Calculated properties

Compound; Space group; Functional; Result
NaTlO2; R-3m, no. 166; DFT-r2SCAN; formation energy per atom -1.22 eV per atom
Sr6NbO8; Fm-3m; DFT-r2SCAN; "shear modulus 57 GPa; Young's modulus E 142 GPa"
La4CuIn3; Pmm2; r²SCAN+D3(BJ); calculated band-gap energy 0.00 eV
Ce2I3Br2; C2/m, no. 12; r²SCAN+U; net magnetization 0.43 Bohr magnetons per atom